DFT results

r2SCAN predicts that NiPt2Zn8 in Immm, no. 71 has a resistivity times mean free path along worst axis of 19.1 ×10⁻¹⁶ Ω m².
r2SCAN gives GeLaMg2Sn in I4mm, no. 107 a resistivity times mean free path along worst axis of 25.3 ×10⁻¹⁶ Ω m².